crystal	symmetry	method	average Cr-site bond length (6 nearest neighbors) [Å]
monoclinic CuBi2CrO6	C2/m, No. 12	r²SCAN	1.937